Calculated properties

1. In3AsP2 in Cc: r2SCAN + spin-orbit coupling spin-orbit split-off energy 0.18 eV, valence-band spin splitting Δv 0.00 meV, spin splitting of the conduction band 0.00 meV
2. Sr3SbBr3 in Pm-3m: r2SCAN + spin-orbit coupling spin-orbit split-off energy 0.49 eV, valence-band spin splitting Δv 0.00 meV, valence-band spin-splitting coefficient α 0.00 eV Å, ΔSO (conduction band) 0.005 eV, spin splitting of the conduction band 0.00 meV